Simulation summary

At the B3LYP level, MnNi2O6 [P-31m] shows a calculated band gap of 2.67 eV.
At the DFT-HSE06 level, CaSn3S4 [No. 6] shows a calculated band gap of 0.75 eV.